Calculated properties

Calculations on CsLiSO4 [Pnma] with r2SCAN yield a unit cell volume of 452.2 Å³, a number of formula units Z of 4 and a volume per atom of 16.15 Å³.
With r2SCAN, we obtain for AgIn(SO4)2 [C2/m] a unit cell volume of 325.2 Å³ and a number of atoms in the cell of 24.